Simulation summary

When the junction between Zn0.875Mg0.125S0.375Se0.625 and Ge, pseudomorphic on MgS0.8125Se0.1875(110) is calculated with HSE06 + SOC, the valence band offset of the first layer with respect to the second layer is -1.770 eV, the calculated band gap Eg of the first layer is 2.446 eV and the calculated band gap Eg of the second layer is 0.561 eV.

When β-Al0.5In0.5GaO3/β-Al1.25In0.5Ga0.25O3 on β-Al0.25In0.25Ga1.5O3(−201) is calculated with a dielectric-dependent hybrid + SOC (remark: this method failed a lab check: barrier for holes), the valence band offset of the first layer with respect to the second layer is 0.309 eV.

When the junction between β-AlIn0.5Ga0.5O3 and β-In0.5Ga1.5O3, pseudomorphic on β-In0.5Ga1.5O3(001) is calculated with a dielectric-dependent hybrid + SOC (remark: this method failed a lab check: barrier for holes), the valence band offset of the first layer with respect to the second layer is -0.212 eV.

When KTa0.5Nb0.5O3/Ba0.5Sr0.5HfO3 on PbSnO3(001) is calculated with a dielectric-dependent hybrid + SOC, the valence band offset of the first layer with respect to the second layer is 0.511 eV, the calculated band gap Eg of the first layer is 3.128 eV and the calculated band gap Eg of the second layer is 6.009 eV.

We ran HSE06 + SOC on the junction between Al0.1875Ga0.8125As0.875P0.125 and Ge, pseudomorphic on GaAs(110) and found that its valence band offset of the first layer with respect to the second layer is -0.742 eV, its calculated band gap Eg of the first layer is 1.615 eV and its calculated band gap Eg of the second layer is 0.711 eV.

When ZnS0.75Te0.25/Ge on GaAs(110) is calculated with HSE06 + SOC, the valence band offset of the first layer with respect to the second layer is -1.341 eV, the calculated band gap Eg of the first layer is 2.095 eV and the calculated band gap Eg of the second layer is 0.711 eV.

When the junction between β-In0.5Ga1.5O3 and β-Al0.25In0.25Ga1.5O3, pseudomorphic on β-In0.5Ga1.5O3(−201) is calculated with a dielectric-dependent hybrid + SOC (remark: this method failed a lab check: barrier for holes), the valence band offset of the first layer with respect to the second layer is 0.095 eV.

When the junction between InP and Hg0.3125Cd0.6875S0.9375Se0.0625, pseudomorphic on InP(110) is calculated with HSE06 + SOC, the valence band offset of the first layer with respect to the second layer is 0.587 eV, the calculated band gap Eg of the first layer is 1.38 eV and the calculated band gap Eg of the second layer is 1.44 eV.

When the junction between Ge and Si0.4375Ge0.46875Sn0.09375, pseudomorphic on Ge(001) is calculated with HSE06 + SOC, the valence band offset of the first layer with respect to the second layer is 0.243 eV, the calculated band gap Eg of the first layer is 0.716 eV and the calculated band gap Eg of the second layer is 0.820 eV.

When the junction between BaZr0.25Sn0.75O3 and BiScO3, pseudomorphic on PrScO3(001) is calculated with a dielectric-dependent hybrid + SOC, the valence band offset of the first layer with respect to the second layer is -1.366 eV, the calculated band gap Eg of the first layer is 5.070 eV and the calculated band gap Eg of the second layer is 3.480 eV.

When NaTaO3/Sr0.5Ca0.5Sn0.25Ti0.75O3 on NaTaO3(001) is calculated with a dielectric-dependent hybrid + SOC, the valence band offset of the first layer with respect to the second layer is -0.288 eV, the calculated band gap Eg of the first layer is 4.481 eV and the calculated band gap Eg of the second layer is 4.018 eV.

When the junction between β-Al0.5Ga1.5O3 and β-Al0.75In0.25GaO3, pseudomorphic on β-Al0.5Ga1.5O3(001) is calculated with a dielectric-dependent hybrid + SOC (remark: this method failed a lab check: barrier for holes), the valence band offset of the first layer with respect to the second layer is 0.0223 eV.